Computed values

Crystal; Symmetry; Theory; Result
Pb2MnZr6; #189; optPBE-vdW; "unit cell volume (Z = 1) 201.0 Å³; volume per atom 22.34 Å³"
LuTlS2; #194; r²SCAN+rVV10; volume of the conventional unit cell (Z = 4) 392.8 Å³
TaNaN2; #166; DFT-PBE; "unit-cell volume (hexagonal axes, 12 atoms) 170.8 Å³; volume per atom 14.24 Å³"
SnNi2Sb; #59; DFT (r2SCAN); "conventional cell volume 136.0 Å³; number of formula units Z 2"
indium orthovanadate; #88; hybrid DFT (HSE06); "cell volume (24 atoms) 262.6 Å³; volume per atom 10.94 Å³"
ordered Hg0.5Mg0.5Se0.5Te0.5; #160; DFT-PBEsol; "unit cell volume (hexagonal axes) 292.6 Å³; number of atoms in the cell 12"
ordered PdGe0.25Si0.75; #6; DFT-PBEsol; volume of the conventional unit cell (8 atoms) 119.3 Å³
CdPbSeTe; #160; DFT (r2SCAN); unit cell volume (hexagonal axes, 12 atoms) 343.8 Å³
RuMoN2; #156; DFT-PBEsol; unit-cell volume (Z = 2) 79.34 Å³
Au2CdSnTe4; I-42m; DFT (r2SCAN); cell volume V (16 atoms) 532.5 Å³
Cs2InCl5; I4mm; AM05; cell volume (Z = 2) 611.0 Å³
La4Cu3Sb8; P-4m2; r²SCAN+rVV10; "unit cell volume 391.1 Å³; number of formula units Z 1"
AlBe4LiN4; #11; DFT (r2SCAN); "unit cell volume 142.8 Å³; number of atoms in the cell 20"
InAlGa6SrBa; #44; DFT (r2SCAN); "volume of the unit cell 916.1 Å³; number of formula units Z 4"
Au8Ag2V; #2; DFT (r2SCAN); unit cell volume (11 atoms) 190.3 Å³
RbH2Cl8; #12; r²SCAN+rVV10; "cell volume 562.8 Å³; number of atoms in the cell 22"
Pb3SeTe2; #164; DFT (r2SCAN); "unit cell volume (Z = 1) 198.1 Å³; volume per atom 33.02 Å³"
Ba2AlTe4; P21/m; DFT-PBEsol; "cell volume 493.5 Å³; number of atoms in the cell 14; volume per atom 35.25 Å³"
Ir7Co; I4/mmm; MACE-MPA-0 (machine-learned potential); "unit cell volume (Z = 2) 225.5 Å³; volume per atom 14.09 Å³"
InSbS4; #2; SevenNet-l3i5 (machine-learned potential); "unit cell volume 596.5 Å³; number of formula units Z 4"
RuMnO4; #14; r²SCAN+U; "unit cell volume (12 atoms) 119.4 Å³; volume per atom 9.950 Å³"
IrEr7I12; #148; hybrid DFT (HSE06); "unit cell volume (hexagonal axes, Z = 3) 2281 Å³; volume per atom 38.02 Å³"
BiBa2KO5; #71; DFT (r2SCAN); "cell volume 338.8 Å³; number of atoms in the cell 18"
ordered Al0.6In0.4As0.6Sb0.4; #8; PBEsol+D3(BJ); "cell volume V 540.1 Å³; number of atoms in the cell 20"
Ga6Zn2Mg; #15; DFT (r2SCAN); "cell volume 648.4 Å³; number of formula units Z 4; volume per atom 18.01 Å³"
In6AuAg2Ni3Pd3; #146; hybrid DFT (HSE06); unit cell volume (hexagonal axes, 45 atoms) 816.8 Å³
AgInZrTe4; Pnma; r²SCAN+rVV10; "unit cell volume (28 atoms) 850.9 Å³; volume per atom 30.39 Å³"
Nb2Pt9Ga; P4/mmm; DFT (r2SCAN); "conventional cell volume (Z = 1) 185.6 Å³; volume per atom 15.47 Å³"
Mg2ZnO3; P-3m1; MACE-MPA-0 (machine-learned potential); "cell volume 58.97 Å³; number of atoms in the cell 6; volume per atom 9.828 Å³"
indium monobromide; #63; DFT (r2SCAN); unit cell volume (8 atoms) 260.4 Å³
niobium subcarbide; #164; r²SCAN+D4; cell volume V (Z = 1) 42.15 Å³
Zn3MgS2Te2; #6; DFT-PBEsol; "unit-cell volume 193.6 Å³; number of formula units Z 1"